Computed values

At the DFT (PBEsol) level, zinc-blende BeTe shows a unit-cell volume (8 atoms) of 176.3 Å³.
At the r2SCAN meta-GGA level, Nb2BeSi (space group Amm2) shows a unit-cell volume of 113.8 Å³, a number of atoms in the cell of 8 and a volume per atom of 14.23 Å³.
At the r2SCAN0 level, monoclinic Si2O7S (space group C2) shows a unit-cell volume (Z = 2) of 257.8 Å³.
According to DFT (PBEsol), wurtzite-derived MoZn3N4 has a unit-cell volume (Z = 2) of 191.2 Å³.